Computed values

[r2SCAN meta-GGA] CaPd4B (Pnma): ρλ product along the least favorable axis = 31.0 ×10⁻¹⁶ Ω m²
[r2SCAN meta-GGA] PdCu3Al2 (Fddd): ρλ product along the least favorable axis = 13.7 ×10⁻¹⁶ Ω m²
[r2SCAN meta-GGA] La2Rh4PdSb3 (P-4m2): ρλ product along the least favorable axis = 52.5 ×10⁻¹⁶ Ω m²
[r²SCAN+rVV10] AuTeSe (P3m1): ρλ product along the least favorable axis = 10.9 ×10⁻¹⁶ Ω m²
[r2SCAN meta-GGA] Ta3PdN (Cmcm): ρλ product along the least favorable axis = 29.8 ×10⁻¹⁶ Ω m²
[r2SCAN meta-GGA] Sr4Au2In5 (P2/m): ρλ product along the least favorable axis = 29.5 ×10⁻¹⁶ Ω m²
[r2SCAN meta-GGA] YRh4Ge2 (Pnma): ρλ product along the least favorable axis = 57.3 ×10⁻¹⁶ Ω m²
[r2SCAN meta-GGA] Y5Al2Sb (I4/mcm): ρλ product along the least favorable axis = 32.7 ×10⁻¹⁶ Ω m², spin polarization of the current = 27 %
[r2SCAN meta-GGA] La2AgZn2 (P4/mbm): ρλ product along the least favorable axis = 21.2 ×10⁻¹⁶ Ω m²
[r2SCAN meta-GGA] Hf2Pt3Zn2 (C2/m): ρλ product along the least favorable axis = 27.2 ×10⁻¹⁶ Ω m²
[r2SCAN meta-GGA] Hf2MnRh (P4/mmm): ρλ product along the least favorable axis = 22.2 ×10⁻¹⁶ Ω m²
[r2SCAN meta-GGA] Sc6Sb2P (P-62m): ρλ product along the least favorable axis = 56.1 ×10⁻¹⁶ Ω m², spin polarization of the current = 42 %
[r2SCAN meta-GGA] Sr3BiO6 (R-3): ρλ product along the least favorable axis = 58.2 ×10⁻¹⁶ Ω m², spin polarization of the current = -100 %
[r2SCAN meta-GGA] Ag6InGa12 (R-3m): ρλ product along the least favorable axis = 17.5 ×10⁻¹⁶ Ω m²
[r2SCAN meta-GGA] V4MoSn (P4/mmm): ρλ product along the least favorable axis = 52.0 ×10⁻¹⁶ Ω m²
[r2SCAN meta-GGA] Ti4CP2N (P-3m1): ρλ product along the least favorable axis = 21.1 ×10⁻¹⁶ Ω m²
[r2SCAN meta-GGA] ordered Zr0.25Ti0.75V2 (Cm): ρλ product along the least favorable axis = 35.0 ×10⁻¹⁶ Ω m²
[r2SCAN meta-GGA] CrCo5Ir6 (Immm): ρλ product along the least favorable axis = 8.60 ×10⁻¹⁶ Ω m², spin polarization of the current = -12 %
[r2SCAN meta-GGA] LaCuGa11 (C2/m): ρλ product along the least favorable axis = 14.6 ×10⁻¹⁶ Ω m²
[r2SCAN meta-GGA] TiAsTe (Immm): ρλ product along the least favorable axis = 137 ×10⁻¹⁶ Ω m²
[r2SCAN meta-GGA] Y2CuSi (P2_1/m): ρλ product along the least favorable axis = 39.7 ×10⁻¹⁶ Ω m², spin polarization of the current = 46 %
[r2SCAN meta-GGA] HfPtZn2 (Cmcm): ρλ product along the least favorable axis = 15.0 ×10⁻¹⁶ Ω m²
[r2SCAN meta-GGA] CuAu5Ga2 (Pbam): ρλ product along the least favorable axis = 20.9 ×10⁻¹⁶ Ω m²
[r2SCAN meta-GGA] Mg2Au5Ge (Cmmm): ρλ product along the least favorable axis = 14.6 ×10⁻¹⁶ Ω m²